Crystal, Space group, Method, Result
TiNb5Co6, Immm, DFT (r2SCAN), convex hull distance ΔE_hull 4 meV per atom; atomization energy per atom 5.60 eV atom⁻¹; electronic density of states at the Fermi level N(EF) 0.47 per eV per atom; bare Sommerfeld coefficient 13.4 mJ/(mol K²); D_calc 8.31 g/cm³
intermetallic La4Ag3Au, No. 25, DFT (r2SCAN), convex hull distance ΔE_hull 9 meV per atom; atomization energy per atom 3.89 eV atom⁻¹; electronic density of states at the Fermi level N(EF) 0.70 per eV per atom; bare Sommerfeld coefficient 13.20 mJ/(mol K²); D_calc 7.84 g/cm³; E_form (SOC) -0.427 eV atom⁻¹
CuGaSTe, No. 24, DFT-PBEsol, lowest q = 0 optical phonon frequency ν_opt (minus sign if imaginary) 55.39 cm⁻¹; average linear thermal expansion coefficient at 300 K 7.830 ×10⁻⁶ K⁻¹; mode-averaged Grüneisen parameter at T = 300 K 0.921; Cp(300 K) 94.04 J/(mol K); entropy at 298.15 K 142.48 J/(mol K)
intermetallic HfZrMo4, No. 216, PBEsol+DMFT, electronic specific heat coefficient Cel/T 7.926 mJ/(mol K²)